Formula	Space group	System	Functional	Result
ScZr<sub>3</sub>Ir<sub>4</sub>	No. 47	-	r2SCAN meta-GGA	electrons per atom (filled shells, Sc 3d) 1.8; band centre from the Fermi level (filled shells, Sc 3d) -3.05 eV; electrons per atom (filled shells, Zr 4d) 3.0; band centre from the Fermi level (filled shells, Zr 4d) -3.50 eV; electrons per atom (filled shells, Ir 5d) 8.0; band centre from the Fermi level (filled shells, Ir 5d) -3.49 eV
Ba<sub>2</sub>VS<sub>3</sub>F<sub>2</sub>	No. 62	-	r2SCAN and HSE06	highest polar longitudinal frequency 527 cm-1
Cr<sub>6</sub>NiIr<sub>5</sub>	No. 71	-	r2SCAN meta-GGA	states at the Fermi level 1.17 per eV per atom
trirutile-type NiSb<sub>2</sub>O<sub>6</sub> (110)	-	-	r2SCAN+U	surface energy 1.39 J/m2
BaZnSnS<sub>4</sub>	No. 43	-	r2SCAN+rVV10	bulk modulus 38 GPa
Cs<sub>2</sub>KMn(CN)<sub>6</sub>	No. 14	-	r2SCAN meta-GGA	shear modulus 5.2 GPa; Young's modulus 14.1 GPa; Poisson ratio 0.35; density 2.42 g/cm³; hydrostatic bulk modulus 15.7 GPa; universal anisotropy index 0.89
Sc<sub>2</sub>O	No. 141	-	r2SCAN meta-GGA	plasma energy 2.6 eV; root mean square Fermi speed 0.33 ×10⁶ m/s; states of both spins at Fermi level 0.37 per eV per atom; electron phonon coupling lambda 0.27; transport electron phonon coupling 0.30; phonon energy below which half of the transport coupling lies 26 meV
Sb<sub>2</sub>SeS<sub>2</sub>	No. 62	free carriers (electrons)	HSE06+SOC	highest power factor over relaxation time (300 K) 40 ×10¹⁰ W/(m K² s); highest power factor over relaxation time (600 K) 82 ×10¹⁰ W/(m K² s); highest power factor over relaxation time (900 K) 110 ×10¹⁰ W/(m K² s)